Ca2O (space group Fm-3m) was studied in r²SCAN, where its formation energy equals -1.4 eV per atom. Within r²SCAN, CaNNd₂S₂ (space group No. 164) is found to have a formation energy of -2.1 eV per atom. Within LDA, BaHgS2 (space group Pmc21) is found to have a formation energy of -1.3 eV per atom. Zr3Fe8Sn (space group R3m) was studied in r²SCAN, where its formation energy equals -0.2 eV per atom. Within r²SCAN, Sc₂Zr (space group No. 63) is found to have a formation energy of 0.0 eV per atom. Within r2SCAN+rVV10, Mg2ZnTe3 (space group Imm2) is found to have a formation energy of -0.8 eV per atom. Within r2SCAN+rVV10, Hf₃O₁₆Sn₅ (space group No. 5) is found to have a formation energy of -2.6 eV per atom.